Within MACE-MPA-0 (machine-learned potential), a (100) slab of Mg$_{2}$Ru$_{2}$Sn (P4/mbm) (thickness t = 13.2 Å) is found to have a specific surface energy of 1.30 J/m^2. A (100) slab of ScRu$_{2}$P$_{2}$ (I4/mmm) (thickness t = 4.0 Å) was studied in r2SCAN, where its specific surface energy equals 2.02 J/m^2. Within PET-MAD-S 1.6 (machine-learned potential), a (10-10) slab of magnesium silicide (P-62m) (thickness t = 12.2 Å) is found to have a specific surface energy of 0.92 J/m^2. Within HSE06, a (001) slab of Sr$_{2}$OPo (P4/nmm) (thickness t = 9.5 Å) is found to have a specific surface energy of 0.23 J/m^2. Within r2SCAN, the (10-10) surface of Ti2Al (P-62m) (13.0 Å film) is found to have a specific surface energy of 1.88 J/m^2. A (011) slab of CaY$_{3}$ZnGaSe$_{8}$ (Pmn2$_{1}$) was studied in r2SCAN+rVV10, where its specific surface energy equals 0.67 J/m^2. The (101) surface of CdTlSb (Pnma) (ending in 2 Tl over Sb) was studied in r2SCAN+rVV10, where its specific surface energy equals 0.48 J/m^2. Within r2SCAN, the (0001) surface of Ca2Pd (P-62m) is found to have a specific surface energy of 0.60 J/m^2.